At the DFT (r2SCAN) level, yttrium zinc sulfide (Y2ZnS4) (No. 62) shows an energy above the hull (EAH) of 17 meV per atom, an E_coh per atom of 5.06 eV per atom and a mass per unit volume of 3.67 g/cc.